Compound; Symmetry; Case; Functional; Coefficient of the T-linear term in the electronic heat capacity [mJ/(mol K²)]
tetragonal VP (vanadium phosphide); I4_1md, no. 109; -; PBEsol+DMFT; 0.608
trigonal ZrCo2P2; P-3m1, no. 164; +3% uniaxial strain along [11-20]; PBEsol+DMFT; 14.575